Calculated properties

Formula & Space group & Functional & ωp [eV] & Root-mean-square Fermi velocity [×10⁵ m/s] & ρ0λ product [×10⁻¹⁶ Ω m²] & Lowest free-carrier plasma energy [eV] & Maximum plasma frequency [eV] & ρ × λ (best axis) [×10⁻¹⁶ Ω m²] \\
\hline
LaCuSn2 & Cmcm, No. 63 & DFT (r2SCAN) & 2.98 & 5.62 & 35.0 & 2.11 & 3.36 & 29.3 \\
Ba4Zn3Ga5 & P-6m2, No. 187 & DFT (r2SCAN) & 3.72 & 5.33 & 21.1 & 0.59 & 4.54 & 14.3 \\
Ca2MgPt3Si4 & P-4m2 & DFT (r2SCAN) & 5.01 & 6.59 & 13.5 & 3.87 & 5.49 & 11.5 \\
Mg3Ga2Sn2 & C2/m, No. 12 & DFT (r2SCAN) & 4.72 & 8.35 & 19.3 & 3.72 & 5.21 & 16.3 \\
Mg5AgIn2Ga2 & P4/mbm, No. 127 & DFT (r2SCAN) & 5.14 & 8.18 & 16.4 & 4.49 & 6.23 & 11.7 \\
CaScPt2Ga4 & Amm2, No. 38 & DFT (r2SCAN) & 4.67 & 5.85 & 14.1 & 4.09 & 5.48 & 10.5 \\
Mg2In & Pmmn, No. 59 & DFT (r2SCAN) & 6.72 & 11.2 & 13.1 & 5.66 & 7.42 & 11.4 \\
La2NiCuBi4 & P-4m2 & r²SCAN+rVV10 & 4.18 & 6.07 & 19.7 & 1.94 & 4.94 & 14.8 \\